Calculated properties

TaNb3Ga2B2 (P3m1) by r2SCAN → PDOS(E_F) of tantalum 5d orbitals per eV per atom of Ta 0.36, PDOS(E_F) of niobium 4d orbitals per eV per atom of Nb 0.40, PDOS(E_F) of gallium 4s orbitals per eV per atom of Ga 0.006, PDOS(E_F) of gallium 4p orbitals per eV per atom of Ga 0.11, PDOS(E_F) of boron 2p orbitals per eV per atom of B 0.022
YPd₃Ge₂ (P6₃/mmc, no. 194) by r2SCAN → PDOS(E_F) of yttrium 4d orbitals per eV per atom of Y 0.60, PDOS(E_F) of palladium 4d orbitals per eV per atom of Pd 0.26, PDOS(E_F) of germanium 4s orbitals per eV per atom of Ge 0.044, PDOS(E_F) of germanium 4p orbitals per eV per atom of Ge 0.42
RhPdPt (P3m1, no. 156) by r2SCAN → PDOS(E_F) of rhodium 4d orbitals per eV per atom of Rh 1.79, PDOS(E_F) of palladium 4d orbitals per eV per atom of Pd 0.96, PDOS(E_F) of platinum 5d orbitals per eV per atom of Pt 1.14
Zr4Cr2Ge5 (Ibam) by r2SCAN → PDOS(E_F) of zirconium 4d orbitals per eV per atom of Zr 0.69, PDOS(E_F) of chromium 3d orbitals per eV per atom of Cr 0.67, PDOS(E_F) of germanium 4s orbitals per eV per atom of Ge 0.019, PDOS(E_F) of germanium 4p orbitals per eV per atom of Ge 0.18
Hf₂TaFe₃ (P4/mmm, no. 123) by r2SCAN → PDOS(E_F) of hafnium 5d orbitals per eV per atom of Hf 0.32, PDOS(E_F) of tantalum 5d orbitals per eV per atom of Ta 0.53, PDOS(E_F) of iron 3d orbitals per eV per atom of Fe 0.39
Zr₆VSb₂ (P6̄2m, no. 189) by r2SCAN → PDOS(E_F) of zirconium 4d orbitals per eV per atom of Zr 0.87, PDOS(E_F) of vanadium 3d orbitals per eV per atom of V 1.00, PDOS(E_F) of antimony 5s orbitals per eV per atom of Sb 0.005, PDOS(E_F) of antimony 5p orbitals per eV per atom of Sb 0.080
Zr₆AlS₂ (Pnnm, no. 58) by r2SCAN → PDOS(E_F) of zirconium 4d orbitals per eV per atom of Zr 0.72, PDOS(E_F) of aluminum 3p orbitals per eV per atom of Al 0.16, PDOS(E_F) of sulfur 3p orbitals per eV per atom of S 0.043
Ca3Cu4 (Cmcm) by r2SCAN → PDOS(E_F) of calcium 3d orbitals per eV per atom of Ca 0.49, PDOS(E_F) of copper 3d orbitals per eV per atom of Cu 0.081
Ca₃GaSi₃ (Imm2, no. 44) by r2SCAN → PDOS(E_F) of calcium 3d orbitals per eV per atom of Ca 0.43, PDOS(E_F) of gallium 4s orbitals per eV per atom of Ga 0.074, PDOS(E_F) of gallium 4p orbitals per eV per atom of Ga 0.31, PDOS(E_F) of silicon 3p orbitals per eV per atom of Si 0.20
Ti6IrGa5 (Immm) by r2SCAN → PDOS(E_F) of titanium 3d orbitals per eV per atom of Ti 1.04, PDOS(E_F) of iridium 5d orbitals per eV per atom of Ir 0.40, PDOS(E_F) of gallium 4s orbitals per eV per atom of Ga 0.016, PDOS(E_F) of gallium 4p orbitals per eV per atom of Ga 0.14
Rh₄Zn₃In (R3̄m, no. 166) by r2SCAN → PDOS(E_F) of rhodium 4d orbitals per eV per atom of Rh 0.59, PDOS(E_F) of zinc 3d orbitals per eV per atom of Zn 0.017, PDOS(E_F) of indium 5s orbitals per eV per atom of In 0.051, PDOS(E_F) of indium 5p orbitals per eV per atom of In 0.18
Ag2Zn3Ga (P-1) by r2SCAN → PDOS(E_F) of silver 4d orbitals per eV per atom of Ag 0.037, PDOS(E_F) of zinc 3d orbitals per eV per atom of Zn 0.005, PDOS(E_F) of gallium 4s orbitals per eV per atom of Ga 0.071, PDOS(E_F) of gallium 4p orbitals per eV per atom of Ga 0.33
Ni₅Sb₂ (C2/m, no. 12) by r2SCAN → PDOS(E_F) of nickel 3d orbitals per eV per atom of Ni 0.78, PDOS(E_F) of antimony 5s orbitals per eV per atom of Sb 0.071, PDOS(E_F) of antimony 5p orbitals per eV per atom of Sb 0.38
Zr₂PtAuAl₂ (P6̄m2, no. 187) by r2SCAN → PDOS(E_F) of zirconium 4d orbitals per eV per atom of Zr 0.81, PDOS(E_F) of platinum 5d orbitals per eV per atom of Pt 0.24, PDOS(E_F) of gold 5d orbitals per eV per atom of Au 0.11, PDOS(E_F) of aluminum 3p orbitals per eV per atom of Al 0.25
Tl2GeTe5 (P4/mbm) by r2SCAN+rVV10 → PDOS(E_F) of thallium 6s orbitals per eV per atom of Tl 0.008, PDOS(E_F) of thallium 6p orbitals per eV per atom of Tl 0.008, PDOS(E_F) of germanium 4s orbitals per eV per atom of Ge 0.007, PDOS(E_F) of germanium 4p orbitals per eV per atom of Ge 0.003, PDOS(E_F) of tellurium 5s orbitals per eV per atom of Te 0.001, PDOS(E_F) of tellurium 5p orbitals per eV per atom of Te 0.037
ScZnAl (P63/mmc) by r2SCAN → PDOS(E_F) of scandium 3d orbitals per eV per atom of Sc 1.07, PDOS(E_F) of zinc 3d orbitals per eV per atom of Zn 0.022, PDOS(E_F) of aluminum 3p orbitals per eV per atom of Al 0.37
CrPd₅Cu₂ (Pbam, no. 55) by r2SCAN → PDOS(E_F) of chromium 3d orbitals per eV per atom of Cr 1.04, PDOS(E_F) of palladium 4d orbitals per eV per atom of Pd 0.43, PDOS(E_F) of copper 3d orbitals per eV per atom of Cu 0.12
Cr₅SiB₂ (I4/mcm, no. 140) by r2SCAN → PDOS(E_F) of chromium 3d orbitals per eV per atom of Cr 0.51, PDOS(E_F) of silicon 3p orbitals per eV per atom of Si 0.060, PDOS(E_F) of boron 2p orbitals per eV per atom of B 0.038
Au₂PbP₂ (Cmcm, no. 63) by r2SCAN → PDOS(E_F) of gold 5d orbitals per eV per atom of Au 0.087, PDOS(E_F) of lead 6s orbitals per eV per atom of Pb 0.046, PDOS(E_F) of lead 6p orbitals per eV per atom of Pb 0.84, PDOS(E_F) of phosphorus 3p orbitals per eV per atom of P 0.16
Ca6Bi3O (Cmc21) by r2SCAN+rVV10 → PDOS(E_F) of calcium 3d orbitals per eV per atom of Ca 0.30, PDOS(E_F) of bismuth 6s orbitals per eV per atom of Bi 0.022, PDOS(E_F) of bismuth 6p orbitals per eV per atom of Bi 0.071, PDOS(E_F) of oxygen 2p orbitals per eV per atom of O 0.022
Y₂Ni₆B (R3̄m, no. 166) by r2SCAN → PDOS(E_F) of yttrium 4d orbitals per eV per atom of Y 0.14, PDOS(E_F) of nickel 3d orbitals per eV per atom of Ni 0.35, PDOS(E_F) of boron 2p orbitals per eV per atom of B 0.41
TaV₂Ga₂ (P4/mbm, no. 127) by r2SCAN → PDOS(E_F) of tantalum 5d orbitals per eV per atom of Ta 0.41, PDOS(E_F) of vanadium 3d orbitals per eV per atom of V 0.66, PDOS(E_F) of gallium 4s orbitals per eV per atom of Ga 0.005, PDOS(E_F) of gallium 4p orbitals per eV per atom of Ga 0.057
YNi₉Zn₂ (R3̄m, no. 166) by r2SCAN → PDOS(E_F) of yttrium 4d orbitals per eV per atom of Y 0.28, PDOS(E_F) of nickel 3d orbitals per eV per atom of Ni 0.77, PDOS(E_F) of zinc 3d orbitals per eV per atom of Zn 0.007
La2ZnAl7 (P4mm) by r2SCAN → PDOS(E_F) of lanthanum 5d orbitals per eV per atom of La 0.79, PDOS(E_F) of lanthanum 4f orbitals per eV per atom of La 0.18, PDOS(E_F) of zinc 3d orbitals per eV per atom of Zn 0.014, PDOS(E_F) of aluminum 3p orbitals per eV per atom of Al 0.24